## Ag<sub>2</sub>HgSiSe<sub>3</sub>S [Cm]
r2SCAN+rVV10 results
ΔH<sub>f</sub>: -0.32 eV per atom

## CsRhF<sub>4</sub> [P-1]
r2SCAN meta-GGA results
ΔH<sub>f</sub>: -2.28 eV per atom

## LaRhIr [Imma]
r2SCAN meta-GGA results
ΔH<sub>f</sub>: -0.76 eV per atom

## Na<sub>2</sub>CdGe<sub>2</sub>S<sub>6</sub> [Cc]
DFT-LDA results
ΔH<sub>f</sub>: -0.69 eV per atom

## PdAu3Be4 [R3]
r2SCAN meta-GGA results
ΔH<sub>f</sub>: -0.22 eV per atom

## BeZnSiGeAs<sub>4</sub> [C2], ordered C2 structure
HSE06 hybrid DFT results
ΔH<sub>f</sub>: -0.27 eV per atom

## Fe<sub>3</sub>IrAl<sub>4</sub> [Pmmm]
r2SCAN meta-GGA results
ΔH<sub>f</sub>: -0.40 eV per atom

## Y<sub>2</sub>ScInO [P4/mmm]
HSE06 hybrid DFT results
ΔH<sub>f</sub>: -1.51 eV per atom

## ordered Sc<sub>0.4</sub>Ga<sub>0.6</sub>N [Imm2]
DFT (PBEsol) results
ΔH<sub>f</sub>: -0.98 eV per atom

## RbVBr<sub>3</sub> [P6<sub>3</sub>/mmc]
r2SCAN+U+rVV10 results
ΔH<sub>f</sub>: -1.56 eV per atom

## GeWO<sub>5</sub> [P4/n]
r2SCAN+U+rVV10 results
ΔH<sub>f</sub>: -2.03 eV per atom

## YP<sub>5</sub> [P2<sub>1</sub>/m]
r2SCAN meta-GGA results
ΔH<sub>f</sub>: -0.66 eV per atom

## InGa<sub>3</sub>PAs<sub>3</sub> [P3m1]
DFT (PBEsol) results
ΔH<sub>f</sub>: -0.26 eV per atom

## C<sub>7</sub>H<sub>8</sub>AuBrN<sub>2</sub> [P-1]
r2SCAN+rVV10 results
ΔH<sub>f</sub>: 0.06 eV per atom

## corundum-type In<sub>2</sub>O<sub>3</sub> [R-3c]
DFT (PBEsol) results
ΔH<sub>f</sub>: -1.62 eV per atom
lab value: formation enthalpy = -925.92 kJ/mol (α, 298 K)

## Y5Ge3O [P63/mcm]
r2SCAN meta-GGA results
ΔH<sub>f</sub>: -1.51 eV per atom

## SnBi [P4/nmm]
r2SCAN+rVV10 results
ΔH<sub>f</sub>: 0.09 eV per atom

## Au3Zn5 [C2/m]
r2SCAN meta-GGA results
ΔH<sub>f</sub>: -0.18 eV per atom

## Cs<sub>2</sub>PdAg<sub>2</sub> [Immm]
r2SCAN meta-GGA results
ΔH<sub>f</sub>: 0.04 eV per atom

## CeIn<sub>4</sub>Al<sub>3</sub>(BO<sub>3</sub>)<sub>8</sub> [R-3]
HSE06 hybrid DFT results
ΔH<sub>f</sub>: -2.48 eV per atom

## CoGa2O4 [Imma]
LAK results
ΔH<sub>f</sub>: -1.91 eV per atom

## rock-salt ThS
rev-vdW-DF2 results
ΔH<sub>f</sub>: -1.95 eV per atom
lab value: formation enthalpy = -399.6 kJ/mol (298 K)

## LuTaN2O [Ima2]
SevenNet-0 (machine-learned potential) results
ΔH<sub>f</sub>: -1.97 eV per atom

## Rb3V(PO4)2 [P-3m1]
r2SCAN+U results
ΔH<sub>f</sub>: -2.54 eV per atom

## EuCr<sub>2</sub>F<sub>12</sub> [P-1]
r2SCAN+U+rVV10 results
ΔH<sub>f</sub>: -2.82 eV per atom

## C<sub>12</sub>H<sub>11</sub>AgF<sub>3</sub>N<sub>3</sub>O<sub>3</sub>S<sub>2</sub> [P-1]
r2SCAN+rVV10 results
ΔH<sub>f</sub>: -0.37 eV per atom

## IrCu [Fd-3m]
r2SCAN meta-GGA results
ΔH<sub>f</sub>: 0.06 eV per atom

## B1 SrO
DFT (PBEsol) results
ΔH<sub>f</sub>: -2.81 eV per atom
lab value: formation enthalpy = -592 kJ/mol (NaCl type, 298 K)

## BaTeSe [Cc]
r2SCAN+rVV10 results
ΔH<sub>f</sub>: -1.50 eV per atom

## Nb2WCr [P4/mmm]
r2SCAN meta-GGA results
ΔH<sub>f</sub>: 0.10 eV per atom

## AgPS [Pnma]
TM results
remark: doubtful: it includes the strain energy of another functional's geometry
ΔH<sub>f</sub>: -0.04 eV per atom

## Ba2SrCl6 [Immm]
MS-PBEl results
remark: doubtful: it includes the strain energy of another functional's geometry
ΔH<sub>f</sub>: -2.60 eV per atom